{"formula": "trigonal Se", "sg": "No. 152", "xc": "r2SCAN + spin-orbit coupling", "remark": "The undoped crystal's own electrons and holes change the coefficient by 10 μV/K or more up to 10¹⁸ per cm³ at 900 K, and the second set's often at heavier doping and lower temperature too. Those values hang on the gap, and on giving electrons and holes the same relaxation time. r2SCAN usually makes a gap too narrow. HSE06 gives these bands a gap of 1.54 eV", "intrinsic electrical conductivity in the a direction divided by the relaxation time at 600 K [×10¹⁸ per Ω m s]": 0.00035, "intrinsic electrical conductivity in the a direction divided by the relaxation time at 900 K [×10¹⁸ per Ω m s]": 0.017, "intrinsic σ/τ along c at 600 K [×10¹⁸ per Ω m s]": 0.00082, "intrinsic σ/τ along c at 900 K [×10¹⁸ per Ω m s]": 0.042}
{"formula": "OsSbTe", "sg": "No. 14", "xc": "r2SCAN + spin-orbit coupling", "remark": "The undoped crystal's own electrons and holes change the coefficient by 10 μV/K or more up to 10¹⁹ per cm³ at 900 K, and the second set's often at heavier doping and lower temperature too. Those values hang on the gap, and on giving electrons and holes the same relaxation time. r2SCAN usually makes a gap too narrow. HSE06 gives these bands a gap of 1.34 eV", "electrical conductivity per relaxation time σ/τ of the undoped material in its most conductive direction at 600 K [×10¹⁸ per Ω m s]": 0.0014, "electrical conductivity per relaxation time σ/τ of the undoped material in its most conductive direction at 900 K [×10¹⁸ per Ω m s]": 0.047, "second-largest eigenvalue of the σ/τ tensor at zero doping and 600 K [×10¹⁸ per Ω m s]": 0.00096, "second-largest eigenvalue of the σ/τ tensor at zero doping and 900 K [×10¹⁸ per Ω m s]": 0.037, "undoped σ/τ along the least conducting axis at 600 K [×10¹⁸ per Ω m s]": 0.00083, "undoped σ/τ along the least conducting axis at 900 K [×10¹⁸ per Ω m s]": 0.029}
{"formula": "ordered RuSb0.5As1.5", "sg": "No. 6", "xc": "HSE06 + spin-orbit coupling", "intrinsic conductivity per unit relaxation time (σ/τ) at T = 300 K [×10¹⁸ per Ω m s]": 8.2e-06, "intrinsic conductivity per unit relaxation time (σ/τ) at T = 600 K [×10¹⁸ per Ω m s]": 0.015, "intrinsic conductivity per unit relaxation time (σ/τ) at T = 900 K [×10¹⁸ per Ω m s]": 0.24}
{"formula": "Hg2ZnO3", "sg": "Cmc21", "xc": "r2SCAN + spin-orbit coupling", "remark": "The undoped crystal's own electrons and holes change the coefficient by 10 μV/K or more up to 10²⁰ per cm³ at 300 K, up to 10²⁰ at 600 K and up to 10²¹ at 900 K, and the second set's often at heavier doping and lower temperature too. Those values, of which some even have their sign reversed, hang on the gap, and on giving electrons and holes the same relaxation time. r2SCAN usually makes a gap too narrow. HSE06 gives these bands a gap of 0.08 eV", "intrinsic electrical conductivity in the a direction divided by the relaxation time at 300 K [×10¹⁸ per Ω m s]": 1.3, "intrinsic electrical conductivity in the a direction divided by the relaxation time at 600 K [×10¹⁸ per Ω m s]": 4.6, "intrinsic electrical conductivity in the a direction divided by the relaxation time at 900 K [×10¹⁸ per Ω m s]": 8.5, "intrinsic b-axis conductivity per unit relaxation time (σb/τ) at T = 300 K [×10¹⁸ per Ω m s]": 0.93, "intrinsic b-axis conductivity per unit relaxation time (σb/τ) at T = 600 K [×10¹⁸ per Ω m s]": 4.0, "intrinsic b-axis conductivity per unit relaxation time (σb/τ) at T = 900 K [×10¹⁸ per Ω m s]": 7.9}
{"formula": "AgRhS2", "sg": "No. 166", "xc": "HSE06 + spin-orbit coupling", "intrinsic conductivity per unit relaxation time (σ/τ) at T = 900 K [×10¹⁸ per Ω m s]": 0.0012}
{"formula": "Ag3As2K3", "sg": "No. 166", "xc": "r2SCAN + spin-orbit coupling", "intrinsic conductivity per unit relaxation time (σ/τ) at T = 600 K [×10¹⁸ per Ω m s]": 2.3e-05, "intrinsic conductivity per unit relaxation time (σ/τ) at T = 900 K [×10¹⁸ per Ω m s]": 0.0030}
{"formula": "AgAuO2", "sg": "P21/c", "xc": "HSE06 + spin-orbit coupling", "electrical conductivity per relaxation time σ/τ of the undoped material in its most conductive direction at 900 K [×10¹⁸ per Ω m s]": 0.00016, "second-largest eigenvalue of the σ/τ tensor at zero doping and 900 K [×10¹⁸ per Ω m s]": 0.00011, "undoped σ/τ along the least conducting axis at 900 K [×10¹⁸ per Ω m s]": 6.6e-05}
{"formula": "Ge7Si25", "sg": "No. 1", "xc": "r2SCAN + spin-orbit coupling", "remark": "The undoped crystal's own electrons and holes change the coefficient by 10 μV/K or more up to 10¹⁹ per cm³ at 900 K, and the second set's often at heavier doping and lower temperature too. Those values hang on the gap, and on giving electrons and holes the same relaxation time. r2SCAN usually makes a gap too narrow. HSE06 gives these bands a gap of 1.04 eV", "electrical conductivity per relaxation time σ/τ of the undoped material in its most conductive direction at 600 K [×10¹⁸ per Ω m s]": 0.012, "electrical conductivity per relaxation time σ/τ of the undoped material in its most conductive direction at 900 K [×10¹⁸ per Ω m s]": 0.22, "second-largest eigenvalue of the σ/τ tensor at zero doping and 600 K [×10¹⁸ per Ω m s]": 0.011, "second-largest eigenvalue of the σ/τ tensor at zero doping and 900 K [×10¹⁸ per Ω m s]": 0.22, "undoped σ/τ along the least conducting axis at 600 K [×10¹⁸ per Ω m s]": 0.010, "undoped σ/τ along the least conducting axis at 900 K [×10¹⁸ per Ω m s]": 0.20}
{"formula": "AsSe2", "sg": "No. 5", "xc": "r2SCAN + spin-orbit coupling", "intrinsic conductivity per unit relaxation time (σ/τ) at T = 600 K [×10¹⁸ per Ω m s]": 5.1e-05, "intrinsic conductivity per unit relaxation time (σ/τ) at T = 900 K [×10¹⁸ per Ω m s]": 0.0055}
{"formula": "BaMg5Sb4", "sg": "No. 164", "xc": "HSE06 + spin-orbit coupling", "intrinsic conductivity per unit relaxation time (σ/τ) at T = 600 K [×10¹⁸ per Ω m s]": 0.010, "intrinsic conductivity per unit relaxation time (σ/τ) at T = 900 K [×10¹⁸ per Ω m s]": 0.15}
{"formula": "AgBiP2S6", "sg": "P-1", "xc": "r2SCAN + spin-orbit coupling", "remark": "The undoped crystal's own electrons and holes change the coefficient by 10 μV/K or more up to 10¹⁸ per cm³ at 900 K, and the second set's often at heavier doping and lower temperature too. Those values hang on the gap, and on giving electrons and holes the same relaxation time. r2SCAN usually makes a gap too narrow. HSE06 gives these bands a gap of 1.56 eV", "electrical conductivity per relaxation time σ/τ of the undoped material in its most conductive direction at 600 K [×10¹⁸ per Ω m s]": 0.00034, "electrical conductivity per relaxation time σ/τ of the undoped material in its most conductive direction at 900 K [×10¹⁸ per Ω m s]": 0.015, "second-largest eigenvalue of the σ/τ tensor at zero doping and 600 K [×10¹⁸ per Ω m s]": 0.00018, "second-largest eigenvalue of the σ/τ tensor at zero doping and 900 K [×10¹⁸ per Ω m s]": 0.0080, "undoped σ/τ along the least conducting axis at 600 K [×10¹⁸ per Ω m s]": 0.00016, "undoped σ/τ along the least conducting axis at 900 K [×10¹⁸ per Ω m s]": 0.0069}
{"formula": "AlCuHg2S4", "sg": "No. 82", "xc": "HSE06 + spin-orbit coupling", "intrinsic conductivity per unit relaxation time (σ/τ) at T = 900 K [×10¹⁸ per Ω m s]": 0.0022}